Task: estimate the PBE result for GaN$_{4}$Sc$_{2}$Y [#139].
Answer: cell volume V 193.2 Å³ and number of formula units Z 2

Q: What does r2SCAN give for AuLaO$_{2}$ [#11]?
A: The cell volume V (Z = 2) is 152.2 Å³.